## triclinic PtTe₅ (space group P1̄, #2)
LDA results
density of states N(E) averaged over approximately EF ± 0.4 eV: 0.410 states/eV per atom

## monoclinic Sn₂TiS₄TeSe (space group Cm, #8)
rVV10 results
density of states N(E) averaged over approximately EF ± 0.4 eV: 0.242 states/eV per atom
Voigt–Reuss–Hill shear modulus: 16.49 GPa
Young's modulus (Voigt–Reuss–Hill average): 42.01 GPa
highest zone-center phonon frequency of the computed cell: 328.0 1/cm
excess enthalpy over a mechanical mixture of C2/m Sn₂TiS₄Se₂ and C2/m Sn₂TiS₄Te₂: -11.68 meV per atom
Poisson's ratio (Hill): 0.274

## Fe11Co (space group P-6m2)
AM05 results
density of states N(E) averaged over approximately EF ± 0.4 eV: 1.343 states/eV per atom

## tetragonal IrCo₂Al₃ (space group P4/mmm, #123), In dopant on an Ir site, 1 in 4
HSE03 results
density of states N(E) averaged over approximately EF ± 0.4 eV: 0.234 states/eV per atom
spin polarization near the Fermi level: -0.69 %
largest on-site spin moment: 1.168 Bohr magnetons